Computed values

FeAu in Pm-3m by EAM (force field) (remark: not the ground state) → conventional cell volume (Z = 1) 27.38 Å³, volume per atom 13.69 Å³
Li2Cu2HgZnSn2S8 in P-4 by r²SCAN → volume of the unit cell 341.1 Å³, number of formula units Z 1